LaNi$_2$Si$_2$ (space group I4/mmm) by DFT-PBEsol -> volume of the conventional unit cell 158.7 Å³, number of formula units Z 2